First-principles data

| compound | symmetry | case | functional | mean isomer shift against Ru metal [mm/s] |
|---|---|---|---|---|
| Ru3PdGa4 | Pmmm, no. 47 | 99Ru Mössbauer parameters | r2SCAN | -0.64 |
| Ta2Ru3Pt2 | C2/m, no. 12 | 99Ru Mössbauer parameters | r2SCAN | -0.08 |
| MoRu2 | C2/m, no. 12 | 99Ru Mössbauer parameters | r2SCAN | 0.06 |
| Sc3FeRu4 | P4/mmm, no. 123 | 99Ru Mössbauer parameters | r2SCAN | -0.13 |
| ScRu2Sn2 | Pmmn | 99Ru Mössbauer spectrum | r2SCAN | -0.46 |
| RbKRu2S4 | C2 | 99Ru Mössbauer spectrum | r²SCAN+rVV10 | -0.29 |
| Nb4Ru5Ir4 | I4/m, no. 87 | 99Ru Mössbauer parameters | r2SCAN | 0.01 |
| Nb3Ru2Ir | Cmmm, no. 65 | 99Ru Mössbauer parameters | r2SCAN | 0.06 |